Simulation summary

When Cs<sub>2</sub>CuGaI<sub>6</sub> (Imm2) is calculated with r2SCAN+rVV10, the unit cell volume is 826.4 Å³ and the number of formula units Z is 2.
When Al2AsSb (Pmm2) is calculated with DFT-PBEsol, the unit cell volume is 81.24 Å³ and the number of formula units Z is 1.
We ran DFT-PBE on PdGe (F-43m) and found that its unit-cell volume (8 atoms) is 178.7 Å³.
We ran DFT (r2SCAN) on Zn<sub>4</sub>GaAlAs<sub>2</sub>Se<sub>4</sub> (C2) and found that its volume of the unit cell (24 atoms) is 547.7 Å³.
We ran SevenNet-l3i5 (machine-learned potential) on Zr2Ir3In2 (R-3m) and found that its cell volume V (hexagonal axes, Z = 3) is 413.1 Å³.
When KCNS (Pbcm) is calculated with DFT-PBEsol, the unit cell volume is 328.0 Å³ and the number of atoms in the cell is 16.
When Mn<sub>2</sub>Ru<sub>3</sub>Pt<sub>2</sub>Ni<sub>3</sub> (P4/mmm) is calculated with DFT (r2SCAN) (remark: doubtful), the unit cell volume is 132.1 Å³ and the number of formula units Z is 1.
When Sn<sub>3</sub>S<sub>4</sub>Se<sub>2</sub> (C2/m) is calculated with rev-vdW-DF2, the unit cell volume is 435.0 Å³, the number of atoms in the cell is 18 and the volume per atom is 24.17 Å³.
We ran DFT (r2SCAN) on Ca2Ir2GaSi (P4mm) and found that its cell volume V is 122.1 Å³, its number of atoms in the cell is 6 and its volume per atom is 20.35 Å³.
We ran DFT-PBEsol on B1 CrN and found that its volume of the conventional unit cell (Z = 4) is 66.88 Å³.
We ran DFT (r2SCAN) on Ba2HfPbO6 (P4/mmm) and found that its unit cell volume (10 atoms) is 151.2 Å³.
We ran MACE-MPA-0 (machine-learned potential) on NbWCo<sub>8</sub> (P4/m) and found that its cell volume is 118.4 Å³ and its number of formula units Z is 1.
We ran r2SCAN+SOC on La2CuAgPt4Zn4 (P2/m) and found that its unit cell volume is 214.8 Å³ and its number of formula units Z is 1.
We ran DFT-PBE on InGaAl3As5 (R3m) and found that its conventional cell volume (hexagonal axes) is 740.7 Å³ and its number of formula units Z is 3.
We ran DFT-PBE on Ni<sub>4</sub>GeSi (P-6m2) and found that its cell volume is 69.60 Å³, its number of formula units Z is 1 and its volume per atom is 11.60 Å³.
We ran DFT-PBEsol on Ge5HfN8 (I-4) and found that its volume of the unit cell is 334.3 Å³, its number of atoms in the cell is 28 and its volume per atom is 11.94 Å³.
We ran DFT (r2SCAN) on GeO2 (I-4) and found that its unit cell volume (Z = 8) is 410.6 Å³.
When YIn (Cmcm) is calculated with PET-OMat-S (machine-learned potential), the unit cell volume is 224.9 Å³, the number of atoms in the cell is 8 and the volume per atom is 28.11 Å³.
We ran hybrid DFT (HSE06) on Mg<sub>2</sub>Hg<sub>2</sub>ZnS<sub>5</sub> (R3m) and found that its volume of the conventional unit cell (hexagonal axes) is 702.7 Å³ and its number of formula units Z is 3.
When BaPt<sub>3</sub>Cu<sub>2</sub> (P6/mmm) is calculated with DFT-PBEsol, the volume of the conventional unit cell (Z = 1) is 105.6 Å³ and the volume per atom is 17.59 Å³.
When La<sub>2</sub>Rh<sub>4</sub>PtSn<sub>3</sub> (P-4m2) is calculated with DFT (r2SCAN), the cell volume (Z = 1) is 211.5 Å³.
We ran DFT (r2SCAN) on ZnPt<sub>2</sub>Si<sub>2</sub> (C2/m) and found that its volume of the unit cell is 160.5 Å³ and its number of formula units Z is 2.
We ran DFT (r2SCAN) on Ta4TiW5 (P4/mmm) and found that its conventional cell volume is 166.1 Å³, its number of formula units Z is 1 and its volume per atom is 16.61 Å³.
We ran DFT (r2SCAN) on LuBi<sub>2</sub>O<sub>4</sub>Br (P4/mmm) and found that its volume of the conventional unit cell is 136.8 Å³ and its number of formula units Z is 1.